Computed values

Ba₂PdGe₆ (P3̄m1) was studied in r2SCAN, where its spectral position of the reflectivity minimum equals 490 nm and its reflectance at the dip minimum equals 45 %.
Sr3ScNb2O9 (P-3m1) was studied in r2SCAN, where its spectral position of the reflectivity minimum equals 650 nm and its reflectance at the dip minimum equals 4 %.